r2SCAN predicts that yttrium metaborate [C2, No. 5] has a crystallographic density Dx of 3.05 g/cm3, a ΔE vs. competing phases of 37 meV per atom and an E_coh per atom of 6.90 eV per atom.

r²SCAN+D3(BJ) gives Au2P2Se3O [Cm, No. 8] a crystallographic density Dx of 6.758 g/cm3, a mean nearest-neighbour (NN) spacing of 2.050 Å, a cell parameter a of 8.904 Å, a lattice parameter b of 7.032 Å, a length of lattice vector c of 6.351 Å and a lattice angle β of the conventional cell of 118.8 degrees.

revTPSS predicts that Pd4SrNaSi4 [P4/mmm, No. 123] has a crystallographic density Dx of 6.17 g/cm3 and a N(EF) of 0.44 per eV per atom.

r²SCAN+rVV10 gives Al3CO2 [P3, No. 143] (nonmagnetic calculation) a crystallographic density Dx of 3.33 g/cm3, an E_coh per atom of 5.94 eV per atom and a N(EF) of 0.086 per eV per atom.

r2SCAN predicts that KC2Sb [Immm, No. 71] has a crystallographic density Dx of 3.47 g/cm3, a ΔE vs. competing phases of 40 meV per atom, an E_coh per atom of 4.91 eV per atom and a N(EF) of 0.17 per eV per atom.

r²SCAN+rVV10 gives glassy SiO2-ZnO-TiO2 (molar ratio 74:20:6) (remark: a learned potential made the glass) a dens. of 2.741 g/cm3, an E-modulus of 64.955 GPa, an average coordination number of the cations of 4.028, a mean bond length of 1.708 Å and an energy of formation from the elements of -2.766 eV per atom.

r²SCAN+rVV10 predicts that (C10H10N2I)(PF6) [C2/m] has a crystallographic density Dx of 2.06 g/cm3.

r²SCAN+D4 predicts that β-molybdenum(IV) telluride has a crystallographic density Dx of 7.39 g/cm3, a ΔE vs. competing phases of 15 meV per atom and a N(EF) of 0.20 per eV per atom. Experiment gives it a density of 7.67 g/cm³ (β, monoclinic).

r2SCAN predicts that AlMo6Ge [P-4m2, No. 115] has a crystallographic density Dx of 9.30 g/cm3, a ΔE vs. competing phases of 5 meV per atom, an E_coh per atom of 5.37 eV per atom and a N(EF) of 0.50 per eV per atom.

r2SCAN predicts that SnPtHf [F-43m, No. 216] has a crystallographic density Dx of 12.81 g/cm3, a ΔE vs. competing phases of -231 meV per atom and an E_coh per atom of 6.19 eV per atom.

PBEsol predicts that CdFeMn [Pnma, No. 62] has a crystallographic density Dx of 8.566 g/cm3, a mean nearest-neighbour (NN) spacing of 2.578 Å, a cell parameter a of 4.785 Å, a lattice parameter b of 4.470 Å, a length of lattice vector c of 8.093 Å and an average distance from the Cd site to its 12 nearest neighbors of 2.760 Å.

r²SCAN+rVV10 predicts that ScLaC2 [I-4, No. 82] has a crystallographic density Dx of 5.14 g/cm3, a ΔE vs. competing phases of 248 meV per atom, an E_coh per atom of 6.18 eV per atom and a N(EF) of 0.14 per eV per atom.

r2SCAN gives MoTi3N4 [Pm-3m, No. 221] a crystallographic density Dx of 6.37 g/cm3, a ΔE vs. competing phases of 95 meV per atom, an E_coh per atom of 6.35 eV per atom and a N(EF) of 0.56 per eV per atom.

r²SCAN+rVV10 gives TaCuF8 [C2/m, No. 12] a crystallographic density Dx of 5.43 g/cm3, a ΔE vs. competing phases of 129 meV per atom and an E_coh per atom of 4.60 eV per atom.

PBEsol gives C15 Cr2Zr a crystallographic density Dx of 7.399 g/cm3, a mean nearest-neighbour (NN) spacing of 2.636 Å, a cell parameter a of 7.051 Å and an average distance from the Zr site to its 16 nearest neighbors of 2.956 Å. Experimentally, it has a = 7.207 Å (C15). Experimentally, Cr2Zr (phase not stated) has a density of 6.8 g/cm³.

r2SCAN predicts that CrGaMnCoN4 [P3m1, No. 156] has a crystallographic density Dx of 6.10 g/cm3, a ΔE vs. competing phases of 174 meV per atom and an E_coh per atom of 4.53 eV per atom.

r2SCAN gives Zr3TaN4 [Pm-3m] a crystallographic density Dx of 9.09 g/cm3, a ΔE vs. competing phases of 121 meV per atom, an E_coh per atom of 7.21 eV per atom and a N(EF) of 0.36 per eV per atom.

r2SCAN predicts that DyPd7Au4 [P-1] has a crystallographic density Dx of 14.25 g/cm3, a ΔE vs. competing phases of 11 meV per atom and a N(EF) of 0.30 per eV per atom.

r2SCAN gives Fe17Th2H3 [R-3m, No. 166] a crystallographic density Dx of 8.63 g/cm3.

r2SCAN gives Sn2MnY [Pbam, No. 55] a crystallographic density Dx of 6.83 g/cm3, a ΔE vs. competing phases of -17 meV per atom, an E_coh per atom of 3.97 eV per atom and a N(EF) of 0.47 per eV per atom.

r²SCAN+rVV10 gives La4SiO2 [Cmcm, No. 63] a crystallographic density Dx of 6.52 g/cm3, a ΔE vs. competing phases of 58 meV per atom, an E_coh per atom of 5.91 eV per atom and a N(EF) of 0.43 per eV per atom.

r²SCAN+rVV10 predicts that glassy Ge19S14Se45Si22 (remark: a learned potential made the glass) has a dens. of 3.600 g/cm3, an E-modulus of 18.462 GPa, a CN_avg of 2.780, a mean bond length of 2.356 Å and an energy of formation from the elements of -0.328 eV per atom.

HSE06 predicts that HfBi2PbO6 [R3, No. 146] has a crystallographic density Dx of 9.234 g/cm3, a mean nearest-neighbour (NN) spacing of 2.157 Å, a cell parameter a of 6.053 Å, a length of lattice vector c of 15.29 Å and an average distance from the Hf site to its 6 nearest neighbors of 2.119 Å.

r²SCAN+rVV10 predicts that PrCuGe2 [Cmcm] has a crystallographic density Dx of 7.52 g/cm3, a ΔE vs. competing phases of -3 meV per atom and a N(EF) of 0.21 per eV per atom.